Computed values

r2SCAN+rVV10 shifted to the HSE06 gap run on monoclinic C2H4N8O2Zn (C2/c, No. 15) finished: refractive index in the long-wavelength limit = 1.75, electronic part of the relative permittivity (εel) = 3.07, refractive index n (λ = 589 nm) = 1.78, double refraction at long wavelengths = 0.386, optical birefringence at 589 nm = 0.416, Vd = 36